ilmenite-type O3TiZn, Al-on-Zn substitution (AlZn), growth conditions giving the lowest defect formation energy | r²SCAN with HSE06 band edges (remark: further charges may be stable) | formation energy at the VBM for charge state +1: -2.87 eV | formation energy at the VBM for charge state 0: 1.19 eV